DFT results

We ran DFT-LDA on AlScY₂N₄ (C2/m, #12) (-1% uniaxial deformation along [010]) and found that its strain energy is 1.118 meV per atom and its applied uniaxial stress (σ > 0 for tension) is -3.064 GPa.

When the (110) face of InCuTiMg (P4mm, #99) (6.4 Å thick layer) is calculated with HSE06 hybrid DFT, the density of states within about 0.2 eV of the Fermi energy is 0.617 states/eV per atom.

When Ir₅Sr₆O₁₅ (R32, #155) is calculated with r2SCAN meta-GGA, the compression modulus is 106 GPa.

When holes in La3BiO7 (Cmcm) is calculated with HSE06 + SOC, the Seebeck coefficient S at T = 300 K and doping concentration 1e+18 cm⁻³ is 634 μV K⁻¹, the Seebeck coefficient S at T = 300 K and doping concentration 1e+19 cm⁻³ is 436 μV K⁻¹, the Seebeck coefficient S at T = 300 K and doping concentration 1e+20 cm⁻³ is 244 μV K⁻¹ and the Seebeck coefficient S at T = 300 K and doping concentration 1e+21 cm⁻³ is 92 μV K⁻¹.

When R3m BaTiO3(11-20) on Fd-3m Si(100), fit 2 is calculated with r²SCAN+rVV10, the shortest interatomic distance across the interface is 1.65 Å and the interface dipole potential is -1.57 eV.

When ZnPdHf₄ (Cmmm, #65) is calculated with r2SCAN meta-GGA, the Bader partial charge averaged over Pd sites is -1.62 e and the Bader partial charge averaged over Zn sites is -0.95 e.

When TiMgSc₂O (P4/mmm, #123) is calculated with r2SCAN meta-GGA, the compression modulus is 96 GPa.

When the (010) face of CoCaTe₂O₈ (Cmmm, #65) (terminated by 2 O, with CaCoTe₂O₄ beneath) is calculated with r²SCAN+U, the Δz of surface O (positive away from the slab center) is 0.01 Å.

We ran r²SCAN+rVV10 on 119Sn Mössbauer spectroscopy of SnBa₃I₂ (C2/m, #12) and found that its isomeric shift of Sn referred to CaSnO₃ or SnO₂ is 1.97 mm/s, its quadrupole splitting ΔE_Q of Sn is -0.22 mm/s, its Sn-site V_zz is 2.67 ×10²¹ V/m² and its Sn quadrupolar asymmetry parameter η_Q is 0.09.

When ScSbSe₃ (P2₁/m, #11) is calculated with r²SCAN+rVV10, the ⟨V_Bader⟩(Sc) is 11.0 Å3, the ⟨V_Bader⟩(Sb) is 22.4 Å3 and the ⟨V_Bader⟩(Se) is 32.7 Å3.

We ran r2SCAN meta-GGA on a randomly mixed alloy of Ti₀.₇₅Ir₀.₂₅O₂ (P4₂/mnm, #136) and found that its crystallographic density D_x is 6.11 g/cm³ and its deviation from Vegard's law, (V − V_Vegard)/V_Vegard is 0.5 %.

When Sn₂PdFeNb₂ (I-42d, #122) is calculated with r²SCAN shifted to the HSE06 gap, the n_⊥c (λ = 589 nm) is 6.17 and the refractive index n_c at 589 nm is 7.54.